Simulation summary

| Crystal | Symmetry | Theory | Volume in a learned potential, at its own relaxed structure [Å³ per atom] | Formation energy in a learned potential, at its own relaxed structures [eV per atom] | Energy above rivals in a learned potential, at its own relaxed structures [meV per atom] |
|---|---|---|---|---|---|
| BaC | #38 | the learned potential PET-MAD, at its own relaxed structure and not DFT's | 28.83 | -0.108 | 33 |